DFT results

WC run on AgGaOS (P2₁/c) finished: CBM effective mass = 0.29 m_e
DFT-r2SCAN run on BeAl₂SiN₄ (I4̄2m) finished: CBM effective mass = 0.38 m_e
DFT-r2SCAN run on LiPaVS₄ (Imma) finished: CBM effective mass = 5.80 m_e
mTASK run on NaCd2ScSe3S (Cm) finished: CBM effective mass = 0.45 m_e
DFT-r2SCAN run on CsRuV₂O₈ (C2/m) finished: CBM effective mass = 2.00 m_e
r2SCAN+rVV10 run on Bi₂OS₂ (C2/m) finished: CBM effective mass = 0.32 m_e
r2SCAN+rVV10 run on Sn5S2Br6 (C2/m) finished: CBM effective mass = 0.51 m_e
DFT-r2SCAN run on In2GaN3 (Pm) (remark: doubtful: the gap is so narrow that the bands may be inverted) finished: CBM effective mass = 0.04 m_e
r2SCAN+U+rVV10 run on Tl3MnIn3Cl8 (R-3m) finished: CBM effective mass = 0.32 m_e
r2SCAN+rVV10 run on C₁₁H₁₃BrO₂Se (Cc) finished: CBM effective mass = 2.30 m_e
DFT-r2SCAN run on Ba₂Ga₆O₁₁ (Pnnm) finished: CBM effective mass = 0.35 m_e
DFT-PBEsol run on Sr₂CdO₃ (I4/mmm) finished: CBM effective mass = 0.31 m_e
DFT-r2SCAN run on Ca₂(OH)₂IBr (Cm) finished: CBM effective mass = 0.37 m_e
r2SCAN+rVV10 run on In₄As₃P (P4̄3m) finished: CBM effective mass = 0.03 m_e
r2SCAN+rVV10 run on CsSmTiS4 (P21/m) finished: CBM effective mass = 2.30 m_e
DFT-PBEsol run on cubic LaAlO₃ (Pm3̄m) finished: CBM effective mass = 0.52 m_e